Computed values

r²SCAN run on tetragonal Y2Cu2Ag (P4/mbm, #127) finished: unit-cell volume = 203.4 Å³, number of formula units Z = 2
GGA-PBE run on δ-WN finished: unit-cell volume = 20.63 Å³, number of atoms in the cell = 2
PET-OMAD-S (machine-learned potential) run on tetragonal Nb3MoRu2 (P4/mmm, #123) finished: unit-cell volume (6 atoms) = 94.55 Å³
r²SCAN run on rhombohedral SiI3 (R-3, #148) finished: unit-cell volume (hexagonal axes, 24 atoms) = 1086 Å³
PET-OMat-S (machine-learned potential) run on tetragonal Cr5B2Si (I4/mcm, #140) finished: unit-cell volume (Z = 4) = 323.6 Å³, volume per atom = 10.11 Å³
MACE-MPA-0 (machine-learned potential) run on rhombohedral Sc2Ru3Co (R-3m, #166) finished: unit-cell volume (hexagonal axes, Z = 3) = 286.2 Å³
r2SCAN+rVV10 run on tetragonal Ge9Te2 (P-4m2, #115) finished: unit-cell volume = 280.6 Å³, number of atoms in the cell = 11, volume per atom = 25.51 Å³
rVV10 run on trigonal HgGaTeI (P3m1, #156) finished: unit-cell volume (Z = 1) = 138.5 Å³